Simulation summary

When KInI3 (R3) is calculated with r²SCAN+D3(BJ), the unit cell volume (hexagonal axes, 30 atoms) is 1303 Å³.